Simulation summary

When Al(110)/Sc2Se3(001) is calculated with r2SCAN+rVV10 with HSE06 band edges (remark: this method failed a lab check: a barrier's change between two metals on one substrate), the electron barrier height is 0.231 eV and the hole barrier height is 1.02 eV.

We ran r2SCAN+rVV10 with HSE06 band edges on LaCu2(10-11)/AlN(10-10) (remark: this method failed a lab check: a barrier's change between two metals on one substrate) and found that its electron barrier height is 2.67 eV and its hole barrier height is 2.98 eV.

When Cmcm CaPtO3(010) on P4mm BaTiO3(210) is calculated with r2SCAN+rVV10, the shortest interatomic distance across the interface is 2.21 Å.

When orthorhombic SrPdNi (Imma) is calculated with PBEsol, the lowest optical phonon frequency at Γ (imaginary shown as negative) is 94.59 cm^-1.

We ran r2SCAN and r2SCAN+rVV10 on tetragonal ordered Mg0.6Hg0.4Se (I-4m2) and found that its refractive index for light polarized perpendicular to the c axis is 2.568 and its index of refraction for c-polarized light is 2.396.

We ran r2SCAN+rVV10 on Na(110) on SrO-ended SrTiO3(001) (cubic perovskite structure) and found that its metal–substrate distance is 2.52 Å.

We ran r²SCAN on tetragonal Pd3CuZn12 (P4/mmm) and found that its abs. cross section per particle volume (small sphere in water, 400–700 nm) is 20 μm²/μm³ and its abs. cross section per particle volume (small sphere in water, 700–1350 nm) is 2.2 μm²/μm³.

We ran r²SCAN on hexagonal CaPd2Al (P6_3/mmc) and found that its reflectivity (450 nm) is 43 %, its reflectivity (550 nm) is 53 %, its reflectivity (633 nm) is 66 % and its reflectivity (650 nm) is 67 %.

We ran PET-OMAD-S (machine-learned potential) on cubic TaAgCu4 (F-43m) and found that its ΔH_f is 0.06 eV/atom.

We ran HSE06 + spin-orbit coupling on hole-type charge carriers in tetragonal Zn2GeO4 (P4_122) and found that its peak τ-scaled power factor σS²/τ at room temperature is 27 ×10¹⁰ W/(m K² s), its peak τ-scaled power factor σS²/τ at 600 K is 47 ×10¹⁰ W/(m K² s) and its peak τ-scaled power factor σS²/τ at 900 K is 50 ×10¹⁰ W/(m K² s).

We ran HSE06 on monoclinic SnSbTe3 (P2_1/m) and found that its D(E) averaged from about 0.2 eV below to about 0.2 eV above E_F is 0.402 states/eV per atom.

When rhombohedral TlLaSe2 (R-3m) is calculated with r2SCAN+rVV10, the rate of change of the band gap with pressure is -115 meV/GPa, the calculated band gap volume deformation potential is 4.71 eV and the modulus of hydrostatic compression is 41.0 GPa.

We ran r²SCAN on hexagonal Zr3Ti3Sn2Ge (P-62m) and found that its ΔH_f is -0.66 eV/atom.

We ran r2SCAN+rVV10 on NpI3Br (Cmcm) and found that its largest magnetic moment from the spin density integrated over an atomic sphere is 3.01 μ_B.

We ran r2SCAN+rVV10 on monoclinic CsMnSe2 (C2/c) and found that its shear modulus is 7.2 GPa, its tensile modulus is 18.8 GPa, its Poisson ratio is 0.30, its density ρ is 4.46 g cm⁻³, its modulus of hydrostatic compression is 15.1 GPa and its A_U is 1.4.

We ran r2SCAN+rVV10 and r2SCAN on orthorhombic Cd3SeS2 (Fdd2) and found that its wavenumber ν̃ of the most intense IR line is 247 cm^-1, its IR intensity of the most intense mode is 286 km/mol, its IR intensity summed over all modes is 1483 km/mol and its highest LO frequency of the IR-active modes is 297 cm^-1.

We ran r²SCAN on orthorhombic HfCrSi (Pnma) (remark: metallic, and in good metals electrons carry most of the heat) and found that its ratio of bulk to shear moduli (K/G) is 1.38, its longitudinal acoustic velocity is 5.40 km/s, its sound velocity v_T (shear mode) is 3.28 km/s, its mean sound velocity v_m is 3.62 km/s, its Debye temperature θ_D is 429 K and its κ_L,min is 1.1 W/mK.

We ran r2SCAN + spin-orbit coupling on Co3In2S2 (R-3m) and found that its Co orbital moment for magnetization along [110] is 0.036 μ_B.

We ran r²SCAN on Na2Li2CaP2 (R-3m) (-2.4% uniaxial strain along [1-100], other dimensions held) and found that its lowest optical phonon frequency at Γ (imaginary shown as negative) is 134.8 cm^-1, its mean electronic dielectric constant ε_∞ is 6.502 and its direction-averaged n(0) is 2.550.

When orthorhombic ZrOsSi (Pnma) is calculated with HSE06 + spin-orbit coupling, the thermoelectric power of the undoped crystal at room temperature is 68 uV/K, the thermoelectric power of the undoped crystal at 600 K is 26 uV/K and the thermoelectric power of the undoped crystal at 900 K is -16 uV/K.

We ran HISS on FeSi-type MnSi and found that its calculated band gap E_g is 0.00 eV. In experiments on it, the band gap is 0 eV (a metal, no gap).

When trigonal ZnAl2 (P-3m1) is calculated with r2SCAN+D4, the density ρ is 4.31 g cm⁻³, the decomposition energy (negative if stable) is 25 meV per atom and the density of states at the Fermi energy is 0.33 per eV per atom.

We ran r²SCAN on orthorhombic Zn2GeAs4 (Pnma) and found that its mean Zn on-site force constant is 79 N/m, its mean Ge on-site force constant is 188 N/m and its mean As on-site force constant is 155 N/m.

When tetragonal ordered SrRhGe0.5Si0.5 (P4mm) is calculated with PBEsol, the calculated band gap E_g is 0.00 eV.

We ran PBEsol on rhombohedral NiRhF6 (R-3) and found that its D(E) averaged from about 0.2 eV below to about 0.2 eV above E_F is 0.768 states/eV per atom, its degree of spin polarisation around E_F is -59.42 % and its largest on-site spin moment is 1.744 μ_B.

When monoclinic In2TiTa2Se6 (C2/m) is calculated with r2SCAN+rVV10, the ΔH_f is -0.82 eV/atom.

When MgPtSn2 (P21/m) is calculated with r²SCAN, the worst-axis ρ_0λ is 28.2 ×10⁻¹⁶ Ω m².

We ran r²SCAN on the (100) surface of Sr2Pd2Ga (Immm) (8.6 Å film) and found that its average distance from each atom to its closest neighbor is 2.718 Å, its extent of the slab's atomic coordinates along the surface normal is 6.976 Å and its minimum nearest-neighbour distance is 2.475 Å.

We ran PBEsol on orthorhombic MgY2Al (Immm) and found that its calculated band gap E_g is 0.00 eV.

We ran r2SCAN+U on CaU3Ti8O24 (P-1) and found that its mean Bader basin volume V_Bader of Ca is 11.8 Å3, its mean Bader basin volume V_Bader of U is 15.8 Å3, its mean Bader basin volume V_Bader of Ti is 6.9 Å3 and its mean Bader basin volume V_Bader of O is 13.8 Å3.

We ran r2SCAN + spin-orbit coupling on monoclinic C14H20FNOS (P2_1) and found that its r2SCAN band gap with spin-orbit coupling is 3.81 eV.

When monoclinic ordered Na0.5Li0.5GeF3 (C2/c) is calculated with r²SCAN, the nearest-neighbour Ge–F distance is 1.83 Å, the nearest-neighbour Li–F distance is 1.83 Å and the nearest-neighbour Na–F distance is 2.21 Å.